Calculated properties

Compound; Symmetry; Functional; Remark; Result
kesterite Cu2ZnSiSe4; -; DFT (r2SCAN); -; total magnetization per formula unit 0.00 Bohr magnetons
Hf2Ru4SnSi; P4/mmm; DFT (r2SCAN); -; total magnetic moment 0.00 μB per formula unit
As4O9F2; I4/m; r2SCAN+D4; -; magnetic moment 0.00 μB per formula unit
MnNiCoPd; P4mm; DFT-PBEsol; another spin order may be lower; total spin moment 6.45 μB per formula unit